With mBEEF, we obtain for Ta3Pt (Pm-3n) a volume of the unit cell (8 atoms) of 133.0 Å³.